| formula | symmetry | method | remark | tunnel diode peak current density J_P [log₁₀ of A/cm²] | tunnel current density J_tun at a reverse voltage of 0.3 V [log₁₀ of A/cm²] |
|---|---|---|---|---|---|
| Ca4LiB3N6 | Im-3m | Kwant, on bands from HSE06 with spin-orbit coupling | or less, for an indirect gap, without phonons | -6 | -6 |